NbP [P-6m2, No. 187]
functional: PET-OMAD-S (machine-learned potential)
unit cell volume (Z = 1): 31.07 Å³

CuPdTe3 [P-3m1, No. 164]
functional: r²SCAN+rVV10
unit cell volume: 250.2 Å³
number of atoms in the cell: 10

BaSr2MgTe4 [P2/m, No. 10]
functional: PBEsol
volume of the conventional unit cell (Z = 1): 282.2 Å³

SnSi2O6 [C2, No. 5]
functional: rigid-ion Morse (force field)
remark: doubtful: it relaxed to a cell whose proportions differ from the given one's by over 8%
unit cell volume: 266.9 Å³
number of formula units Z: 2
volume per atom: 14.83 Å³

K4I3F [Pm-3m, No. 221]
functional: PBE
unit cell volume: 335.3 Å³
number of atoms in the cell: 8

NaSr2CrO4(SO4)(OH) [P3121, No. 152]
functional: PBEsol
cell volume (Z = 3): 595.8 Å³
volume per atom: 13.24 Å³

PaF5 [I4/m, No. 87]
functional: r²SCAN+rVV10
cell volume V: 180.5 Å³
number of formula units Z: 2
volume per atom: 15.04 Å³

La8O8Te3Se [P4/mmm, No. 123]
functional: r2SCAN
cell volume (Z = 1): 440.4 Å³